First-principles data

When Ca2 N2 Zn1 (#139) (at T = 600 K) is calculated with r²SCAN, the cubic force at classical thermal amplitudes (% of harmonic) is 24, the 4ph percentage of the scattering rate of heat-carrying modes is 12 and the percentage of lattice thermal conductivity from wave-like tunnelling is 5.